Simulation summary

SrMg2Bi2 (I4/mmm) was studied in r²SCAN shifted to the HSE06 gap + spin-orbit coupling, where its refractive index perpendicular to the c axis at 589 nm equals 4.45 and its refractive index for 589 nm light polarised parallel to the c-axis equals 4.54.
CrBa$_{2}$O$_{4}$ (#14) was studied in r²SCAN+U shifted to the HSE06 gap, where its index of refraction at 589 nm for light polarized 9° from the c-axis equals 1.94, its refractive index n for 589 nm light polarised nearly normal to the b–c plane equals 1.99 and its real part of the refractive index for E ∥ b at 589 nm equals 2.02.
Within r²SCAN shifted to the HSE06 gap, Mg$_{2}$Ge$_{3}$O$_{8}$ (#12) is found to have a refractive index at 589 nm normal to the bc plane of 1.77, a real part of the refractive index for E ∥ b at 589 nm of 1.82 and a refractive index for 589 nm light polarised parallel to the c-axis of 1.82.
C$_{16}$H$_{16}$ClNO$_{3}$ (#4) was studied in r²SCAN+rVV10 shifted to the HSE06 gap, where its real part of the refractive index for E ∥ b at 589 nm equals 1.71, its index of refraction at 589 nm for light polarized 29° from the c-axis equals 1.85 and its RI at 589 nm (vibration direction 44° from a) equals 2.24.